Simulation summary

Calculations on RuOF2 (Pca21, No. 29) with r²SCAN+rVV10 yield a Néel temperature TN of 216 K, a molecular-field ordering temperature of 595 K, a Weiss temperature θW of -694 K, a bandwidth of the spin-wave dispersion of 174 meV and a largest spin-wave velocity of 65 km s⁻¹. Calculations on Mg2Zn2Ga7 (C2/m) with DFT (r2SCAN) yield a lightness in the CIE L*a*b* color space of 93, a CIE 1976 a* coordinate of 0.00, a CIELAB b* (+ yellow, − blue) of 0.00 and a CIELAB chroma C* of 0.00. Calculations on ZrSn2S3Se3 (P3m1, No. 156) (+1% equibiaxial strain in (0001)) with DFT (LDA) yield an elastic strain energy of 1.962 meV/atom and a half-trace of the in-plane stress tensor (compression negative) of 1.380 GPa. With BEEF-vdW, we obtain for Ti3GeC2 (P63/mmc) a total magnetic moment per atom of 0.0 μB/atom. With DFT (r2SCAN), we obtain for the (110) surface of RuRh3 (P4/mmm, No. 123) (d_slab = 3.8 Å) a mean distance to the closest neighbouring atom of 2.520 Å, a film thickness measured between the outermost atomic centers of 1.817 Å and a minimum nearest-neighbour distance of 2.423 Å. Calculations on Sr2Mg2Pd (C2/c, No. 15) with DFT (r2SCAN) (remark: metallic, and in good metals electrons carry most of the heat) yield a bulk modulus divided by modulus of rigidity of 2.44, a vl of 3.53 km s⁻¹, a transverse elastic wave velocity vt of 1.82 km s⁻¹, a mean sound speed of 2.04 km s⁻¹, a T_Debye of 195 K and a glass limit of κ_lat of 0.41 W/m·K. Calculations on La6Ge2VS14 (P3, No. 143) with r²SCAN shifted to the HSE06 gap yield a long-wavelength refractive index of 2.47, an optical dielectric constant of 6.11, a real refractive index (589 nm) of 2.62, a long-wavelength Δn of 0.025, a refractive-index anisotropy at 589 nm of 0.034 and a direct absorption edge (α = 1 μm⁻¹) of 2.43 eV. Calculations on Ag3ScF6 (P6322, No. 182) with hybrid DFT (HSE06) yield a calculated minimum direct band gap of 3.68 eV, a calculated band-gap energy (incl. SOC) of 3.51 eV and a calculated direct band gap with SOC of 3.53 eV. Calculations on thortveitite-type calcium pyroarsenate with DFT (r2SCAN) (remark: has imaginary modes) yield an optical dielectric constant of 2.89, a n of 1.70, a birefringence δ of 0.045, a sub-bandgap reflectance of 0.067, an electronic polarisability of 14.6 Å³ per formula unit and a highest polar longitudinal optical phonon frequency of 982 cm⁻¹. With DFT (r2SCAN), we obtain for pyrochlore Hg2Ta2O7 a calculated minimum direct band gap of 1.60 eV and a calculated band-gap energy (incl. SOC) of 0.98 eV. In the lab, Hg2Ta2O7 (Fd-3m) shows a band gap of 1.8 eV (n-type electrode). Calculations on La2Co12As7 (P-6, No. 174) with DFT (r2SCAN) yield a centre of gravity of the occupied As 4s states with respect to the Fermi energy of -12.20 eV, an arsenic 4p occupation number per atom of 3.8 and a centre of gravity of the occupied As 4p states with respect to the Fermi energy of -4.69 eV. With DFT (r2SCAN), we obtain for ordered In0.4Ga0.6 (Fdd2, No. 43) an ε2 at 3 eV excluding the intraband (Drude) term of 8.6 and an ε2 at 5 eV excluding the intraband (Drude) term of 1.7. With DFT (r2SCAN), we obtain for BaO (barium monoxide) (F-43m, No. 216) a calculated energy band gap of 2.7 eV. Measurements on BaO (rocksalt, Fm-3m) find a band gap of 4.0 eV. With r²SCAN shifted to the HSE06 gap, we obtain for SrTaO2N (strontium tantalum oxynitride) (Ima2, No. 46) a real part of the refractive index for E ∥ a at 589 nm of 3.32, an index of refraction for b-polarized light (589 nm) of 2.70 and a c-axis refractive index at 589 nm of 2.35. Calculations on the 197Au Mössbauer spectrum of MgAuBi (F-43m) with r²SCAN+rVV10 yield a quadrupole splitting (QS) at the Au site of 0.00 mm/s. With r²SCAN+rVV10, we obtain for W2MoTe2Se4 (P3m1) a mean atomic volume of 23 Å^3/atom. With r²SCAN+rVV10, we obtain for Ba3Se2Br2 (C2/m, No. 12) a distance between the nearest barium and selenium atoms of 3.21 Å and a distance between the nearest barium and bromine atoms of 3.29 Å. With r²SCAN+rVV10, we obtain for YMgSc4Se8 (R3m, No. 160) a formation energy per atom of -1.9 eV/atom. Calculations on La2Pd4GaSi3 (P-4m2, No. 115) with DFT (r2SCAN) yield an ε1 at 633 nm of -4.2 and an imaginary part of the dielectric function at 633 nm of 13. With DFT (r2SCAN), we obtain for USn3 (Pm-3m) a total magnetic moment per atom of 0.0 μB/atom. Calculations on ZnP2 (zinc diphosphide) (Pna21, No. 33) with DFT (r2SCAN) yield an average Bader charge of Zn of 0.65 e and an average Bader charge of P of -0.33 e. With DFT (r2SCAN), we obtain for MgCu2GeTe4 (I-42m, No. 121) (+1.5% equibiaxial strain in (001)) a lowest ω_opt(Γ) (< 0 if imaginary) of 50.50 cm⁻¹. Calculations on HfTaNbC3 (P-3m1) with PET-OMat-S (machine-learned potential) yield a formation energy per atom of -0.8 eV/atom. With rVV10, we obtain for F (R-3m) (remark: doubtful: two programs disagree under rVV10) a mh* (harmonic average over directions) of 3.695 mₑ.